First-principles data

We ran r2SCAN+rVV10 on Immm Nb3B4(011) on R-3m CdCN2(01-12) and found that its shortest distance across is 2.17 Å and its interface dipole is 0.46 eV.

When Zn2CaBa (space group Amm2) is calculated with r²SCAN, the net magnetic moment is 0.10 μB/atom.

We ran r²SCAN on Cu2Pd8V (space group C2/m) and found that its electrons per atom (filled shells, V 3d) is 3.6, its band centre from the Fermi level (filled shells, V 3d) is -2.17 eV, its electrons per atom (filled shells, Pd 4d) is 9.3, its band centre from the Fermi level (filled shells, Pd 4d) is -2.82 eV, its electrons per atom (filled shells, Cu 3d) is 9.8 and its band centre from the Fermi level (filled shells, Cu 3d) is -2.13 eV.

When the (10-10) surface of In4AsP3 (space group P63mc) is calculated with r2SCAN+rVV10, the surface ionization energy is 5.24 eV.

When Ni2Ge3O8 (space group C2/m) (at a temperature of 300 K) is calculated with r2SCAN+U, the lattice thermal conductivity within one 100 nm grain (a) is 5.7 W/(m K), the lattice thermal conductivity within one 100 nm grain (b) is 11 W/(m K) and the lattice thermal conductivity within one 100 nm grain (c) is 11 W/(m K).

When Mo4N3 (space group R-3m) is calculated with GGA-PBEsol, the lowest optical phonon at the zone centre (negative if imaginary) is -39.78 cm⁻¹.

When La2NI3 (space group C2/m) is calculated with r2SCAN+rVV10, the computed least direct gap with spin-orbit coupling is 1.66 eV.

We ran r²SCAN on FeO2 (space group Pbcn) and found that its net magnetic moment is 0.00 μB/atom.